| crystal | symmetry | functional | plasma energy of the free electrons [eV] |
|---|---|---|---|
| Nd₄SbTe₃ | Cmmm | r2SCAN+rVV10, from the optical spectrum | 4.45 |
| LiCu₂Au₈ | C2/m | r2SCAN, from the optical spectrum | 7.11 |
| TbSb | Fm-3m | r2SCAN+rVV10, from the optical spectrum | 2.44 |
| Ir₂HfSi | Cmcm | r2SCAN, from the optical spectrum | 3.34 |